Simulation summary

formula & symmetry & method & result \\
\hline
cubic WMoCr$_2$ & Fm-3m & DFT (r2SCAN) & hull distance 169 meV per atom; atomisation energy per atom 4.98 eV atom⁻¹; density of states at the Fermi energy 0.48 per eV per atom; γ$_{band}$ 4.48 mJ/(mol K²); density ρ 11.69 g/cc; E$_{form}$ (SOC) 0.170 eV atom⁻¹ \\
orthorhombic La$_4$IrGa$_3$ & Pmm2 & DFT (r2SCAN) & hull distance 37 meV per atom; atomisation energy per atom 4.62 eV atom⁻¹; density of states at the Fermi energy 0.93 per eV per atom; γ$_{band}$ 17.52 mJ/(mol K²); density ρ 7.40 g/cc; E$_{form}$ (SOC) -0.698 eV atom⁻¹ \\
orthorhombic TmAlSi & Cmcm & DFT (r2SCAN) & hull distance 0.0 meV per atom; density of states at the Fermi energy 0.27 per eV per atom; γ$_{band}$ 1.89 mJ/(mol K²); density ρ 6.60 g/cc \\
orthorhombic Y$_3$CrC$_3$ & Cmcm & DFT (r2SCAN) & hull distance 0.0 meV per atom; atomisation energy per atom 5.95 eV atom⁻¹; density of states at the Fermi energy 0.32 per eV per atom; γ$_{band}$ 5.25 mJ/(mol K²); density ρ 5.18 g/cc \\
tetragonal Nb$_6$MoNi & I4/mmm & DFT (r2SCAN) & hull distance 78 meV per atom; atomisation energy per atom 6.13 eV atom⁻¹; density of states at the Fermi energy 0.69 per eV per atom; γ$_{band}$ 13.12 mJ/(mol K²); density ρ 8.78 g/cc \\
K2PaU3O12 & R-3m & DFT (r2SCAN) & hull distance 83 meV per atom; atomisation energy per atom 6.49 eV atom⁻¹; density of states at the Fermi energy 0.61 per eV per atom; γ$_{band}$ 25.9 mJ/(mol K²); density ρ 5.67 g/cc; E$_{form}$ (SOC) -3.281 eV atom⁻¹ \\
Li5ReO6 & C2/m & DFT (r2SCAN) & isochoric molar heat capacity at 50 K 17 J/(mol K); isochoric molar heat capacity at 100 K 65 J/(mol K); isochoric molar heat capacity at 200 K 164 J/(mol K); isochoric molar heat capacity at 298 K 220 J/(mol K); isochoric molar heat capacity at 600 K 275 J/(mol K); isochoric molar heat capacity at 1000 K 290 J/(mol K) \\
monoclinic Sr$_3$Ta$_2$O$_8$ & C2/c & DFT (r2SCAN) & lattice vibrational entropy at 50 K 22 J/(mol K); lattice vibrational entropy at 100 K 78 J/(mol K); lattice vibrational entropy at 200 K 191 J/(mol K); lattice vibrational entropy at 298 K 285 J/(mol K); lattice vibrational entropy at 600 K 482 J/(mol K); lattice vibrational entropy at 1000 K 641 J/(mol K) \\